First-principles data

Ba3AgPdO6 (space group R-3c) by r2SCAN → average QTAIM atomic volume of Ag 18.4 Å^3, average QTAIM atomic volume of Ba 22.8 Å^3, average QTAIM atomic volume of Pd 10.5 Å^3, average QTAIM atomic volume of O 13.1 Å^3